Calculated properties

## Ba2YInTe5 in No. 36
r2SCAN and r2SCAN+rVV10 results
remark: signs depend on the cell's orientation
linear electrooptic coefficient r13 (electronic only): 4.26 pm/V
linear electrooptic coefficient r51 (electronic only): 4.40 pm/V
linear electrooptic coefficient r23 (electronic only): -1.23 pm/V
linear electrooptic coefficient r42 (electronic only): -1.13 pm/V
linear electrooptic coefficient r33 (electronic only): -0.36 pm/V